Compound	Symmetry	System	Method	Remark	Result
bulk 2H-WSe<sub>2</sub>	-	selenium-vacancy-assisted migration of selenium-site nitrogen, q = +1	r2SCAN	-	E<sub>m</sub> in the (0 0 1) plane 3.44 eV; highest transition-state energy among solute hops 3.44 eV
NaNi(CO<sub>3</sub>)<sub>2</sub>	R-3, rhombohedral	-	r2SCAN+U	-	hyperbolic spectral bandwidth Δ(ħω) 0.00 eV; mean imaginary part of the interband dielectric function from 800 to 2500 nm 2.7
In<sub>3</sub>GaO<sub>6</sub>	R-3, rhombohedral	Ga<sub>In</sub> defect	DD-RSH-CAM	-	(0/2+) defect level above the top of the valence band 1.70 eV; (0/2+) defect level below the bottom of the conduction band 2.40 eV
Sr<sub>2</sub>Mg<sub>2</sub>Zn<sub>3</sub>	C2/m, monoclinic	-	r2SCAN	-	Sr-site V<sub>zz</sub> 2.77 ×10²¹ V/m²; η of the EFG at Sr 0.18; magnitude of e²qQ/h at the Sr site 20.4 MHz; position of the highest-frequency peak in the strontium NQR spectrum 3.40 MHz; Mg-site V<sub>zz</sub> -0.80 ×10²¹ V/m²; η of the EFG at Mg 0.85
Ba<sub>2</sub>PO<sub>3</sub>N	Pnma, orthorhombic	-	r2SCAN	-	modulus of elasticity in shear 40.6 GPa; Young modulus 104 GPa; Poisson's ratio ν 0.28; density 5.44 g/cm3; bulk modulus B 79.3 GPa; universal elastic anisotropy index 0.11
Sr2Zr3O8	C2/m	interstitial Sr	r2SCAN with HSE06 band edges	further charges may be stable	number of unpaired electrons (q = +2) 0.00; number of unpaired electrons (q = +1) 1
KNa<sub>4</sub>SbO<sub>5</sub>	C2/m, monoclinic	-	r2SCAN	-	electron m* at 13° relative to the a–b plane normal 0.38 mₑ; electron effective mass along b 0.41 mₑ; effective mass m<sub>n</sub>* for electrons 13° away from the a axis 0.46 mₑ
K<sub>2</sub>Tl<sub>2</sub>OsO<sub>6</sub>	C2/m, monoclinic	-	r2SCAN	-	number of electrons in occupied 3p states per K atom 5.9; K 3p-band center vs. VBM (occupied states) -12.68 eV; number of electrons in occupied 6s states per Tl atom 1.6; Tl 6s-band center vs. VBM (occupied states) -3.86 eV; number of electrons in occupied 6p states per Tl atom 0.6; Tl 6p-band center vs. VBM (occupied states) -2.98 eV